Calculated properties

Crystal & Symmetry & Functional & Result \\
\hline
ordered Sn₀.₇₅Si₀.₂₅O₂ & Immm, no. 71 & MACE-MPA-0 (machine-learned potential) & unit cell volume 273.1 Å³; number of atoms in the cell 24 \\
Ge₇Pb & Pmm2, no. 25 & PBE & volume of the conventional unit cell (8 atoms) 208.5 Å³; volume per atom 26.07 Å³ \\